Calculated properties

Task: estimate the PET-MAD-S 1.6 (machine-learned potential) result for CaInO6I (P312).
Answer: unit cell volume (Z = 1) 123.5 Å³

Q: What does r2SCAN+U give for Ba2ScWO6 (I4/mmm)?
A: The unit cell volume (20 atoms) is 276.6 Å³.

Q: What does r2SCAN+SOC give for Ti2Pt (I4/mmm)?
A: The unit cell volume (Z = 2) is 95.00 Å³ and the volume per atom is 15.83 Å³.

Q: What does HSEsol give for Pb7Al16CrSe16S16 (P2)?
A: The unit cell volume is 1338 Å³ and the number of formula units Z is 1.

Q: What does PET-MAD-S 1.6 (machine-learned potential) give for Fr4ZnP2 (R-3m)?
A: The unit cell volume (hexagonal axes) is 921.9 Å³ and the number of formula units Z is 3.

Q: What does DFT-r2SCAN give for Pt4Cu3 (R3)?
A: The unit cell volume (hexagonal axes) is 291.4 Å³ and the number of atoms in the cell is 21.

Task: estimate the DFT-r2SCAN result for ZrTaFeAl3 (R3m).
Answer: unit cell volume (hexagonal axes) 286.6 Å³ and number of atoms in the cell 18

Task: estimate the DFT-PBEsol result for SrMg2PAs (P4mm).
Answer: unit cell volume 133.0 Å³ and number of formula units Z 1

Task: estimate the DFT-PBEsol result for VMoFe (P4/nmm).
Answer: unit cell volume (6 atoms) 78.19 Å³ and volume per atom 13.03 Å³

Task: estimate the DFT-r2SCAN result for SrPdPb3 (Fmm2).
Answer: unit cell volume 585.3 Å³, number of atoms in the cell 20 and volume per atom 29.27 Å³

Task: estimate the PET-OMAD-S (machine-learned potential) result for TaHfRu6 (P4/mmm).
Answer: unit cell volume 116.5 Å³, number of formula units Z 1 and volume per atom 14.56 Å³

Q: What does MACE-MPA-0 (machine-learned potential) give for LaScAl2O6 (P-3m1)?
A: The unit cell volume is 120.1 Å³ and the number of formula units Z is 1.

Q: What does DFT-PBEsol give for RhNi4Al5 (P4/mmm)?
A: The unit cell volume is 120.3 Å³ and the number of formula units Z is 1.

Task: estimate the DFT-PBEsol result for Ba2ZrPbO6 (P4/mmm).
Answer: unit cell volume (Z = 1) 151.0 Å³

Q: What does r2SCAN+rVV10 give for KPmSe2 (R-3m)?
A: The unit cell volume (hexagonal axes) is 360.2 Å³ and the number of atoms in the cell is 12.

Q: What does PBEsol+D4 give for AgSbF4 (P4/mmm)?
A: The unit cell volume (Z = 1) is 85.71 Å³ and the volume per atom is 14.29 Å³.

Q: What does r2SCAN+rVV10 give for NaSrTiRuO6 (C2/m)?
A: The unit cell volume is 458.4 Å³ and the number of formula units Z is 4.

Q: What does DFT-HSE06 give for ordered Cs0.2Rb0.8Cl (Immm)?
A: The unit cell volume is 766.0 Å³ and the number of atoms in the cell is 20.

Q: What does DFT-r2SCAN give for Ge4C (C2/m)?
A: The unit cell volume (Z = 4) is 360.1 Å³ and the volume per atom is 18.01 Å³.

Task: estimate the DFT-PBE result for Zr3W3Al2C4 (P-3m1).
Answer: unit cell volume (12 atoms) 166.2 Å³ and volume per atom 13.85 Å³

Task: estimate the r2SCAN+rVV10 result for ordered Mg0.75Cd0.25Te (P-4m2).
Answer: unit cell volume 269.4 Å³ and number of atoms in the cell 8

Task: estimate the r2SCAN+rVV10 result for RhPd4 (R-3m).
Answer: unit cell volume (hexagonal axes, Z = 3) 217.1 Å³ and volume per atom 14.47 Å³

Q: What does DFT-PBEsol give for TiVZn4 (F-43m) (remark: not the ground state)?
A: The unit cell volume (Z = 4) is 334.4 Å³ and the volume per atom is 13.94 Å³.

Task: estimate the DFT-r2SCAN result for MgAuZn (P-62m).
Answer: unit cell volume (9 atoms) 159.7 Å³ and volume per atom 17.74 Å³